{"compound": "Mo2TaPa", "space_group": "Fm-3m", "method": "PBEsol, quasi-harmonic to first order", "α_L (directional mean, 300 K, PBEsol) [ppm/°C]": 7.9, "PBEsol mean coefficient of linear thermal expansion (CLTE) between 300 and 1000 K [ppm/°C]": 8.3, "thermodynamic Gruneisen parameter γ_th from PBEsol at T = 300 K": 2.00}
{"compound": "TlC2N3", "space_group": "Cmcm", "method": "optB86b-vdW", "mean atomic volume [Å³/atom]": 16.8}
{"compound": "BaBiO3 (barium bismuth oxide)", "space_group": "Pm-3m", "method": "r²SCAN+rVV10", "E_form [eV atom⁻¹]": -2.04}
{"compound": "Ni3Tb2Si10", "space_group": "Cmmm", "method": "r²SCAN", "E_form [eV atom⁻¹]": -0.46}
{"compound": "UGeTe", "space_group": "I4/mmm", "method": "r²SCAN", "ρ [g cm⁻³]": 9.48, "E_hull (compound itself excluded from the hull) [meV per atom]": 38, "E_coh per atom [eV atom⁻¹]": 4.63, "N(E_F) [per eV per atom]": 0.88, "lab value": "density 9.81 g/cm³ (tetragonal, X-ray density)"}
{"compound": "FeCoCa2O6", "space_group": "P21/c", "method": "r²SCAN+U", "ρ [g cm⁻³]": 4.55, "N(E_F) [per eV per atom]": 0.014}
{"compound": "HfCd3", "space_group": "I4/mmm", "method": "r²SCAN", "near-Fermi-level density of states (DOS, window half-width ≈ 0.2 eV) [states/eV per atom]": 0.635, "Fermi velocity averaged over the Fermi surface [10⁵ m/s]": 4.865, "ħω_p (directional average) [eV]": 4.845, "ħω_p,ab [eV]": 4.708, "ħω_p,c [eV]": 5.107, "ρ_0λ averaged over transport directions [10⁻¹⁶ Ω m²]": 12.15}
{"compound": "MgClO6", "space_group": "F222", "method": "r²SCAN", "mean atomic volume [Å³/atom]": 11.5}
{"compound": "LuPd2Au", "space_group": "P4/mmm", "method": "PBEsol", "E_form [eV atom⁻¹]": -0.90}
{"compound": "Hf3AsSe3", "space_group": "P63/m", "method": "r²SCAN", "√⟨v_F²⟩ [10⁵ m/s]": 2.66, "plasma frequency anisotropy ω_p,max/ω_p,min": 1.79}
{"compound": "ZrWTi2Si4", "space_group": "I-4m2", "method": "PBEsol", "mean atomic volume [Å³/atom]": 16.5}
{"compound": "MgLaNaH6", "space_group": "P3m1", "method": "r²SCAN, static, by perturbation theory", "static powder d_eff [pm/V]": 2.07, "static SHG d_max (parallel polarizations) [pm/V]": 2.63}